DFT results

According to r2SCAN with HSE06 band edges, C on O's site in Ba2BiO4 [P1] (site 1a at 0.17 0.15 0.84, in the growth that favours it most) (remark: further charges may be stable) has a formation energy with Fermi level at valence band top (charge 0) of 6.49 eV. At the r2SCAN+DMFT at 600 K with a fixed double counting, paramagnetic, with an assumed rate for phonons level, V$_{7}$Ir [Im$\bar{3}$m] (remark: with mostly assumed scattering) shows a resistivity at 600 K by DMFT of 23 μΩ cm and a Seebeck coefficient at 600 K by DMFT of -11.1 μV/K. At the DFT-r2SCAN level, CaAlSi [P63/mmc] shows a volume of 22 Å³ per atom. At the r2SCAN with spin–orbit coupling level, positive charge carriers (holes) in KCa(CO$_{3}$)F (potassium calcium fluorocarbonate) [P$\bar{6}$m2] shows a Seebeck coefficient at 900 K (doping 1e+18 per cm³) of 739 μV/K, a Seebeck coefficient at 900 K (doping 1e+19 per cm³) of 540 μV/K, a Seebeck coefficient at 900 K (doping 1e+20 per cm³) of 342 μV/K and a Seebeck coefficient at 900 K (doping 1e+21 per cm³) of 146 μV/K. According to r2SCAN with HSE06 band edges, a native strontium interstitial (Sr$_\text{i}$) in SrCa$_{5}$S$_{6}$ [C2/m] (remark: further charges may be stable) has a transition level above valence band (+2/+1) of 3.23 eV, a transition level below conduction band (+2/+1) of 0.19 eV, a transition level above valence band (+1/0) of 3.37 eV and a transition level below conduction band (+1/0) of 0.06 eV. At the r2SCAN+rVV10 with HSE06 band edges level, InSe(0001) (P$\bar{6}$m2) on top of hexagonal MnTe(0001) shows a valence offset (film less substrate) of -0.135 eV and a conduction offset (film less substrate) of -0.0983 eV. According to r2SCAN+rVV10, Fm-3m PbTe(100) on R-3m CdCl2(0001) has a work of separation of 0.24 J/m², a shortest distance across of 3.72 Å and an interface dipole of 0.12 eV. At the r2SCAN with spin–orbit coupling level, LaCo2Zn5 [Immm] shows an orbital moments (spins along a, Co) of 0.070 μB and an orbital moments (spins along c, Co) of 0.073 μB. At the DFT-r2SCAN level, brannerite-type zinc metavanadate shows a shear modulus of 37 GPa and a Young's modulus of 92 GPa. At the DFT-r2SCAN level, a random alloy of Ca2Ga0.714Al1.286O5 [Ima2] shows a mean nearest neighbour distances (Ga–O) of 1.94 Å and a mean nearest neighbour distances (Al–O) of 1.87 Å. At the r2SCAN with HSE06 band edges level, a substitutional potassium impurity at the barium site (K$_\text{Ba}$) in double perovskite Ba$_{2}$DySbO$_{6}$ (in the growth that favours it most) (remark: further charges may be stable) shows a formation energy with Fermi level at valence band top (charge +1) of 1.48 eV, a formation energy with Fermi level at valence band top (charge 0) of 1.20 eV and a formation energy with Fermi level at valence band top (charge -1) of 1.79 eV. At the DFT-r2SCAN level, Cu$_{3}$Ag [Cmmm] shows a nearest neighbours (Cu–Cu) of 2.38 Å and a nearest neighbours (Cu–Ag) of 2.65 Å. According to r2SCAN+rVV10, BaC2S2O6F6 [C2/c] has a mean Bader basin volume (Ba) of 23.9 Å³, a mean Bader basin volume (C) of 3.2 Å³, a mean Bader basin volume (S) of 4.7 Å³, a mean Bader basin volume (O) of 15.7 Å³ and a mean Bader basin volume (F) of 15.4 Å³. According to r2SCAN+rVV10, ordered Sn$_{0.75}$Ge$_{0.25}$S [Pm] has an electrons per atom (filled shells, S 3p) of 4.6 and a band centre from the valence band top (filled shells, S 3p) of -3.42 eV. According to r2SCAN+U+rVV10, TlSrMn$_{2}$Br$_{8}$ [P$\bar{3}$] has a volume of 34 Å³ per atom. According to DFT-r2SCAN, V$_{4}$W$_{3}$Ru$_{2}$ [P$\bar{3}$m1] (remark: metallic, and in good metals electrons carry most of the heat) has a bulk over shear modulus of 2.13, a longitudinal sound speed of 5.94 km/s, a transverse sound speed of 3.19 km/s, a mean sound speed of 3.57 km/s, a Debye temperature of 439 K and a minimum lattice thermal conductivity of 1.2 W/(m K).